Simulation summary

GeWO4 (P213); r2SCAN; conventional cell volume (Z = 4) 388.1 Å³; volume per atom 16.17 Å³
C2H6Zn (P21/c); PET-OMat-S+D3(BJ) (machine-learned potential); unit cell volume 174.3 Å³; number of atoms in the cell 18; volume per atom 9.686 Å³
La2RuAg (P21/m); vdW-DF-C09; conventional cell volume (8 atoms) 199.2 Å³
Ag4TeSe5 (P-1); r2SCAN+rVV10; unit cell volume 482.2 Å³; number of atoms in the cell 20